Crystal  Symmetry  Method  Cell volume V (8 atoms) [Å³]  Volume per atom [Å³]
MnFeCoSi (manganese iron cobalt silicide)  P4₂/mmc, tetragonal  DFT (r2SCAN)  86.16  10.77